| formula | symmetry | functional | result |
|---|---|---|---|
| Sc₅SnTe₅ | C2/m | DFT-PBEsol | cell volume (Z = 2) 576.7 Å³ |
| KO₆Te₂ | C2/m | DFT-r2SCAN | cell volume 1049 Å³; number of formula units Z 8; volume per atom 14.57 Å³ |
| dipotassium tetrabromopalladate | I4/mmm | DFT-PBEsol | cell volume 465.0 Å³; number of formula units Z 2 |
| Cu₆RhSr₂Zn | C2/m | DFT-r2SCAN | cell volume 370.8 Å³; number of atoms in the cell 20 |
| PbRu | Pm3̄m | WC | cell volume 36.72 Å³; number of atoms in the cell 2 |
| face-centered cubic gold | - | DFT (LDA) | cell volume (4 atoms) 66.57 Å³ |
| GeInO₇SiY | P1 | SevenNet-0+D3(BJ) (machine-learned potential) | cell volume 144.4 Å³; number of formula units Z 1; volume per atom 13.13 Å³ |
| Co₃O₁₀Rb₂S₂ | C2/m | DFT-r2SCAN | cell volume (Z = 2) 722.2 Å³; volume per atom 21.24 Å³ |
| Nb₃W₄ | R3̄m | DFT-PBEsol | cell volume (hexagonal axes) 342.6 Å³; number of formula units Z 3 |
| SSe₂Y₂ | C2/m | DFT-HSE06 | cell volume 553.4 Å³; number of atoms in the cell 20; volume per atom 27.67 Å³ |
| B₂SbTi₂ | P6̄m2 | DFT-PBE | cell volume (5 atoms) 64.50 Å³ |
| skippenite (Bi₂Se₂Te) | - | PBEsol+D3(BJ) | cell volume (hexagonal axes, 15 atoms) 422.7 Å³ |
| Al₃GaMg₆O₁₂ | Cm | MACE-MPA-0 (machine-learned potential) | cell volume 488.4 Å³; number of formula units Z 2 |
| copper(II) metaborate | I4̄2d | r²SCANh | cell volume 736.7 Å³; number of formula units Z 12 |
| Al4P2AsSb | P-42m | DFT (LDA) | cell volume 180.0 Å³; number of formula units Z 1; volume per atom 22.50 Å³ |
| CoCsF₆Ru | P1̄ | r²SCAN+U | cell volume 290.0 Å³; number of atoms in the cell 18 |